r²SCAN gives tetragonal Mg₂IrH₅ (P4/nmm, tetragonal) a net magnetic moment of 0.00 μB/formula unit.

r²SCAN gives cubic NaMg(HCO₂)₃ (P2₁3, cubic) a net magnetic moment per formula unit of 0.00 μB.

r²SCAN gives tetragonal Ca₂ScO₃ (I4/mmm, tetragonal) a magnetic moment per formula unit of 0.00 μB.

r²SCAN predicts that tetragonal ScMg₂Si₂ (P4₂/mnm, tetragonal) has a net moment of 0.00 μB per formula unit.

r²SCAN gives tetragonal GdAg₆Ge₂ (I4/mmm, tetragonal) a total magnetic moment of 0.00 μB/formula unit.

r²SCAN gives monoclinic Pd₄Ga₃Sb (P2₁, monoclinic) a magnetic moment of 0.00 μB/formula unit.

r²SCAN+rVV10 predicts that monoclinic (Cl₃)(AsF₆) (P2/c, monoclinic) has a net moment per formula unit of 0.00 μB.

r²SCAN gives monoclinic HfZrGe₂ (P2₁/c, monoclinic) a total magnetic moment per formula unit of 0.00 μB.

r²SCAN+rVV10 gives Ca3Fe2Si3O12 (Ia-3d) (remark: in its own antiferromagnetic order) a magnetic moment of 0.00 μB/formula unit.

PBEsol gives monoclinic Ti₃Rh₆Fe₂Ni (C2/m, monoclinic) (remark: another spin order may be lower) a net moment of 4.70 μB per formula unit.

r²SCAN gives rhombohedral Sc₂NiOs₃ (R3̄m, rhombohedral) a net moment of 0.00 μB per formula unit.

rMS-RPBEl predicts that VFe5Cu2 (I4/mmm) (remark: doubtful; another spin order may be lower) has a net magnetic moment per formula unit of 11.16 μB.